- NbRuSi (P-6m2): PET-OMat-S (machine-learned potential) unit cell volume (3 atoms) 45.13 Å³, volume per atom 15.04 Å³
- BrI3O4Y4 (Cm): SevenNet-0+D3(BJ) (machine-learned potential) volume of the unit cell 592.2 Å³, number of formula units Z 2, volume per atom 24.67 Å³
- Be5SSe4 (R3m): DFT (PBEsol) cell volume V (hexagonal axes) 489.3 Å³, number of atoms in the cell 30
- AgAsCaO4 (Cmcm): MACE-MPA-0+D3(BJ) (machine-learned potential) cell volume V (Z = 4) 395.4 Å³